Computed values

| Compound | Symmetry | Method | Surface ionisation energy by HSE06 at the most stable face [eV] | Surface electron affinity by HSE06 [eV] |
|---|---|---|---|---|
| (001)-oriented HgZn2(SeH)Se2Cl surface | P2_1/m, No. 11 | HSE06, as a correction to r²SCAN+rVV10 | 5.91 | 3.91 |